Computed values

PET-OMat-S (machine-learned potential) run on Ti2Co5NiAl4 (I4/mmm) finished: volume = 12 Å³ per atom
N12 run on Ba2ZrNbO6 (P4/mmm) finished: volume = 14 Å³ per atom